Compound	Symmetry	Method	Unit cell volume [Å³]	Number of atoms in the cell	Volume per atom [Å³]
Rb2BaCd2Se2S2	Cm, No. 8	PET-MAD-S 1.6 (machine-learned potential)	588.8	18	32.71